{"compound": "amorphous Sn0.9Ta0.1O2.05 on GaN", "method": "r²SCAN", "remark": "a learned potential made the glass", "density of the dielectric [g/cm^3]": 6.238, "ion-clamped dielectric constant of the insulator": 3.985}
{"compound": "intermetallic IrCuZn", "space_group": "#12", "method": "r²SCAN", "principal EFG component V_zz at the Cu site [×10²¹ V/m²]": 1.61, "EFG asymmetry (Cu)": 0.68, "unsigned quadrupole coupling constant (QCC) of Cu [MHz]": 8.57, "highest zero-field quadrupole resonance frequency of the Cu nuclei [MHz]": 4.60, "principal EFG component V_zz at the Zn site [×10²¹ V/m²]": 4.33, "EFG asymmetry (Zn)": 0.92}
{"compound": "intermetallic LiVOsPb", "space_group": "#216", "method": "SCAN", "volume [Å³ per atom]": 15.1}
{"compound": "YRh₂GeAs", "space_group": "#107", "method": "PBEsol", "lowest zone-center optical phonon frequency (negative if imaginary) [1/cm]": 122.4}
{"compound": "intermetallic Ca₂Mg₃Ag", "space_group": "#194", "system": "Hg replacing Ag (HgAg), on 1 of 6 sublattice sites", "method": "PBEsol", "density of states within about 0.4 eV of the Fermi energy [states/eV per atom]": 0.619}
{"compound": "Ta2NbSe4", "space_group": "C2/m", "method": "r²SCAN", "C44 [GPa]": 62.6, "C55 [GPa]": 58.0, "C66 [GPa]": 57.1, "C15 [GPa]": -6.0, "C25 [GPa]": 17.1, "C35 [GPa]": 14.4}
{"compound": "Gd₂Ta₂O₅N₂", "space_group": "#98", "method": "r²SCAN", "modulus of rigidity [GPa]": 103, "Young's modulus of elasticity [GPa]": 260}
{"compound": "GeO", "space_group": "#29", "method": "HSE06", "calculated E_g (1L) [eV]": 4.32}
{"compound": "LaAg2BiO2S2", "space_group": "P4mm", "method": "r²SCAN", "highest linear electro-optical (Pockels) coefficient [pm/V]": 54.1, "largest product of the cubed refractive index and the Pockels coefficient [pm/V]": 1159, "largest n³r divided by the dielectric constant along the field [pm/V]": 13.6}
{"compound": "Ca₃MgTe₄ (calcium magnesium telluride)", "space_group": "#65", "method": "r2SCAN shifted to the HSE06 gap + SOC", "calculated offset of the absorption onset above the band gap [eV]": 0.73, "E_onset (direct absorption, α = 10/μm) [eV]": 3.53, "direct absorption coefficient at 589 nm [per μm]": 0.00, "ideal PCE at 0.5 μm absorber thickness (direct transitions only) [%]": 7.3}
{"compound": "intermetallic PtAuIn₂", "space_group": "#164", "method": "r²SCAN", "bare plasma frequency ω_pl [eV]": 7.27, "rms band velocity at the Fermi level [×10⁵ m/s]": 11.0, "bulk resistivity × electron mean free path [×10⁻¹⁶ Ω m²]": 10.6, "lowest Drude plasma frequency [eV]": 5.35, "ħω_p (max) [eV]": 8.07, "resistivity × MFP along the best axis [×10⁻¹⁶ Ω m²]": 8.79}
{"compound": "amorphous Si₀.₆Ca₀.₄O₁.₆/GaN interface", "method": "r²SCAN", "remark": "a learned potential made the glass", "density of the dielectric [g/cm^3]": 2.568, "ion-clamped dielectric constant of the insulator": 2.460}
{"compound": "Th₂B₂C₃", "space_group": "#58", "method": "r2SCAN + SOC", "remark": "The undoped crystal's own electrons and holes change the coefficient by 10 μV/K or more up to 10²¹ per cm³ at 300 K, up to 10²¹ at 600 K and up to 10²¹ at 900 K, and the second set's often at heavier doping and lower temperature too. Those values, of which some even have their sign reversed, hang on the overlap, and on giving electrons and holes the same relaxation time. r2SCAN can close a real gap. HSE06 gives these bands no gap", "undoped electrical conductivity over relaxation time at 300 K [×10¹⁸ per Ω m s]": 170, "undoped electrical conductivity over relaxation time at 600 K [×10¹⁸ per Ω m s]": 170, "undoped electrical conductivity over relaxation time at 900 K [×10¹⁸ per Ω m s]": 180}
{"compound": "4H-SiC", "space_group": "#186", "method": "r²SCAN", "electron effective mass [m_e]": 0.36, "observed": "electron mass = 0.36 m_e (4H, 300 K)"}
{"compound": "BaAg2BSe4", "space_group": "I-42m", "system": "Al substituting for B, 1 in 4", "method": "r²SCAN", "lattice constant a [Å]": 6.933, "lattice parameter c [Å]": 8.058, "mean dopant-site bond length (CN = 4) [Å]": 2.364, "change in average atomic volume [%]": 2.668}
{"compound": "PtPdV₆Si₂Ge₂", "space_group": "#6", "method": "SCAN", "remark": "doubtful: it includes the strain energy of another functional's geometry", "mixing energy relative to PtPdV₆Si₄ and PtPdV₆Ge₄ in the Pm structure [meV per atom]": 0.712}